crystal & space group & case & method & remark & result & experimental value \\
\hline
V3ScB8 & P6/mmm, No. 191 & - & DFT (r2SCAN) & - & 400–700 nm absorption cross section per volume of a sphere in water in the small-particle limit 15 μm²/μm³; 700–1350 nm absorption cross section per volume of a sphere in water in the small-particle limit 5.0 μm²/μm³ & - \\
Al6RhCo & P-6m2, No. 187 & - & r2SCAN, from the Fermi surface & - & ⟨ħω_p⟩ 4.01 eV & - \\
Mn3TiC & P4/nmm, No. 129 & - & DFT (r2SCAN) & - & maximum local magnetic moment 3.46 μ_B; magnetic polarization J 0.00 T; abs(P(E_F)) 0.00 % & - \\
GaFeMnCr & F-43m, No. 216 & - & DFT (r2SCAN) & - & density of states at the Fermi energy 0.62 per eV per atom & - \\
Y-211 (CuY2BaO5) & - & - & r2SCAN with spin–orbit coupling & - & magnetocrystalline anisotropy (MCA) 0.10 meV per magnetic atom & - \\
Ca2AgNi2V2O12As & P2_1/c, No. 14 & - & r2SCAN+U & - & maximum local magnetic moment 1.71 μ_B; magnetic polarization J 0.00 T; energy advantage of parallel spin alignment over the best alternative arrangement -7 meV per magnetic atom & - \\
Mg2CaTeO6 & R3, No. 146 & - & r2SCAN with spin–orbit coupling & - & valence-band spin splitting Δ_v 8 meV; conduction-electron spin splitting 0.00 meV & - \\
trigonal Ti3O(0001) on a hexagonal CaIn2P2(0001) substrate & - & - & r2SCAN+rVV10 with HSE06 band edges & this method failed a lab check: a barrier's change between two metals on one substrate & n-type Schottky barrier 0.893 eV; p-type Schottky barrier 0.249 eV & - \\
LiRbGeF6 & P312, No. 149 & (11-20) facet, 10.4 Å thick film & DFT (LDA) & - & specific surface energy 0.8 J m⁻² & - \\
AuCu2Y3 & P4/mmm, No. 123 & - & PET-OMat-S (machine-learned potential) & - & formation energy from the elements -0.5 eV atom⁻¹ & - \\
Nb4Os2N3 & R3m, No. 160 & - & DFT (LDA) & - & V/N 12 Å³ per atom & - \\
Ta4PdS8 & P6_3/mmc, No. 194 & - & DFT (r2SCAN) & - & magnetic polarization J 0.059 T; spin polarization P at the Fermi energy -2 % & - \\
fibrous red P & P-1, No. 2 & substitutional S (S_P), Wyckoff position 2i (0.29, 0.37, 0.33) & hybrid DFT (HSE06) & - & donor level (0/+1) above E_v 0.85 eV; donor level (0/+1) below E_c 1.49 eV; acceptor level (-1/0) above E_v 1.75 eV; acceptor level (-1/0) below E_c 0.60 eV & - \\
Ti2Fe2O7 & C2/m, No. 12 & - & GW (G₀W₀@r2SCAN) & - & theoretical minimum direct energy gap 3.23 eV; theoretical band gap including spin-orbit coupling 3.19 eV; QP weight at the VBM 0.71; renormalisation factor Z at the conduction-band minimum 0.63 & Ti2Fe2O7 (phase not stated): optical gap 2.5 eV \\
Zn5PdCa2 & Cmcm, No. 63 & - & DFT (r2SCAN) & - & Ca 3d projected DOS at the Fermi level (states/eV per Ca atom) 0.50; Pd 4d projected DOS at the Fermi level (states/eV per Pd atom) 0.13; Zn 3d projected DOS at the Fermi level (states/eV per Zn atom) 0.007 & - \\
InHg2CuS4 & Pmn2_1, No. 31 & - & HSE06 with spin–orbit coupling & - & a-axis electrical conductivity per relaxation time σ/τ of the undoped material at 600 K 0.0039 ×10¹⁸ per Ω m s; a-axis electrical conductivity per relaxation time σ/τ of the undoped material at 900 K 0.075 ×10¹⁸ per Ω m s; relaxation-time-normalized electrical conductivity of the undoped crystal parallel to the b axis at 600 K 0.0039 ×10¹⁸ per Ω m s; relaxation-time-normalized electrical conductivity of the undoped crystal parallel to the b axis at 900 K 0.076 ×10¹⁸ per Ω m s; undoped conductivity σ along lattice vector c divided by scattering time τ at 600 K 0.0043 ×10¹⁸ per Ω m s; undoped conductivity σ along lattice vector c divided by scattering time τ at 900 K 0.086 ×10¹⁸ per Ω m s & - \\